Calculated properties

orthorhombic Ni5Pd2 (112) surface in Ibam | DFT (r2SCAN) | surface energy γ 1.82 J/m^2